anisotropic Eliashberg theory in r2SCAN predicts that TiAl2 (I41/amd) has an anisotropic Migdal–Eliashberg critical temperature T$_c$ (r²SCAN, SOC-corrected where applicable) of 0.0 K.

anisotropic Eliashberg theory in r2SCAN gives beta-calcium an anisotropic Migdal–Eliashberg critical temperature T$_c$ (r²SCAN, SOC-corrected where applicable) of 0.0 K.